Co2 Ge2 La1 Si4 Y1 (Amm2, #38) | SevenNet-l3i5 (machine-learned potential) | unit-cell volume 340.8 Å³ | number of atoms in the cell 20